DFT results

When cubic Ag3VSe4 (P-43m, #215) is calculated with r²SCAN+rVV10, the K0 is 24 GPa.